Rh$_{2}$Sn$_{3}$ [P6$_{3}$/mmc]; DFT-r2SCAN; reflectance at 450 nm 53 %; reflectance at 550 nm 49 %; reflectance at 633 nm 46 %; reflectance at 650 nm 46 %
MgGeN$_{2}$ [Cm], antisite N on the Ge sublattice (N$_\text{Ge}$), Wyck. 2a, frac. coords. 0.5 0 0.51; r²SCAN with HSE06 band edges; spectral width of the emission at T = 300 K (h⁺ capture, initial q = -1) 0.56 eV
La$_{8}$Nb$_{7}$O$_{22}$(100) surface [Ccc2], top layer 4 O, then 4 La; DFT-r2SCAN; Δz of surface O (positive away from the slab center) -0.08 angstrom
TcCl$_{4}$ [Pbca]; r²SCAN+rVV10; effective mass of electrons 31.00 m_0